Calculated properties

PBEsol+U predicts that rhombohedral InFeB2O6 [R-3] (remark: not the ground state) has a magnetic moment of 0.5 μB/atom.

r2SCAN gives orthorhombic Sc7Rh2Bi2 [Imm2] a magnetic moment of 0.0 μB/atom.

r2SCAN gives cubic double perovskite strontium aluminum niobate a magnetic moment of 0.0 μB/atom.

r2SCAN gives hexagonal LiCu2Sn [P6_3/mmc] a magnetic moment of 0.0 μB/atom.

HSE06 gives trigonal Hf3VP4 [P3m1] a magnetic moment of 0.3 μB/atom.

r²SCANh predicts that monoclinic BaB5O7N [P2_1] has a magnetic moment of 0.0 μB/atom.

PBE0 gives monoclinic In2VF6 [C2/m] (AFM, alternating (001) planes) a magnetic moment of 0.0 μB/atom.

r2SCAN gives Y2FePtC [P4/mmm] a magnetic moment of 0.0 μB/atom.